First-principles data

CeHg2F8 (I-42m)
functional: r²SCAN
volume of the conventional unit cell (Z = 2): 338.4 Å³